DFT results

1. FeCo3 (space group R-3m): PBEsol conventional cell volume (hexagonal axes) 127.1 Å³, number of formula units Z 3
2. PdBi (space group Pm-3m): r2SCAN conventional cell volume (Z = 1) 42.30 Å³, volume per atom 21.15 Å³
3. Si4CGe3 (space group P-4m2): r2SCAN conventional cell volume 144.8 Å³, number of formula units Z 1
4. LiTlMg2Zn4S8 (space group Pmn21): r2SCAN+rVV10 conventional cell volume 673.3 Å³, number of atoms in the cell 32
5. rock-salt NaF (space group Fm-3m): PBE+D3(BJ) conventional cell volume (Z = 4) 98.00 Å³
6. Au2GeS3 (space group Cc): optB88-vdW conventional cell volume 546.6 Å³, number of formula units Z 4
7. Pb3As4 (space group P-43m): PBEsol conventional cell volume 200.0 Å³, number of atoms in the cell 7
8. LaAu3C3 (space group P2/m): r2SCAN conventional cell volume 268.9 Å³, number of atoms in the cell 14